Simulation summary

We ran PET-OMat-S (machine-learned potential) on ordered W0.25Mo0.75N (#35) and found that its lowest zone-center optical phonon frequency (negative if imaginary) is 135.1 cm⁻¹. We ran r²SCAN and HSE06 on green phase Y211 and found that its frequency of the most intense IR-active phonon is 304 cm⁻¹, its integrated molar absorption coefficient of the strongest IR band is 1134 km/mol, its total intensity of the IR-active modes is 6850 km/mol and its highest LO frequency of the IR-active modes is 614 cm⁻¹. We ran r²SCAN+U on Sr6Ca2CoFe7O24 (#35) and found that its μ_0M_s is 0.80 T and its spin polarization of the density of states at the Fermi level is 98 %. When SrMg2Ir2B (P4/mmm) is calculated with DFT-r2SCAN, the G-modulus is 62.0 GPa, the elastic modulus is 152 GPa, the Poisson's ratio is 0.23, the crystal density is 7.89 g/cm^3, the bulk modulus is 81.2 GPa and the A^U is 1.0. When BeZn8As6 (#35) is calculated with DFT-HSE06, the calculated band gap is 0.6 eV. We ran r²SCAN+rVV10 on TlBiP2Se6 (#14) and found that its 3p-projected electron count per P site in the occupied bands is 3.0, its 4p-projected electron count per Se site in the occupied bands is 4.4 and its VBM-referenced center of mass of the occupied Se 4p partial DOS is -2.37 eV. We ran DFT-r2SCAN on Cr5Mn (#12) and found that its DOS at the Fermi level is 0.55 per eV per atom. We ran r²SCAN+U on CaCoFeF6 (#102) and found that its average phonon frequency of the Ca atoms is 241 cm⁻¹, its average phonon frequency of the Co atoms is 213 cm⁻¹, its average phonon frequency of the Fe atoms is 210 cm⁻¹ and its average phonon frequency of the F atoms is 270 cm⁻¹. We ran DFT-r2SCAN on CaPdCd (#62) and found that its bulk modulus B0 is 64 GPa. When Sb2P5O16 (#7) is calculated with DFT-r2SCAN, the CBM effective mass is 8.60 m₀. When pyrite-type rhodium diselenide (#205) is calculated with DFT-r2SCAN, the crystal density is 7.83 g/cm^3, the signed distance to the hull of all other phases (positive above) is 62 meV atom⁻¹, the cohesive energy is 3.95 eV atom⁻¹ and the electronic density of states at the Fermi level N(EF) is 0.74 per eV per atom. Experiment gives it a density of 8.03 g/cm³ (pyrite, powder, experimental density). When TaNiZn (#189) is calculated with DFT-r2SCAN, the dip position in the reflection spectrum is 500 nm and the reflectance at the dip is 53 %.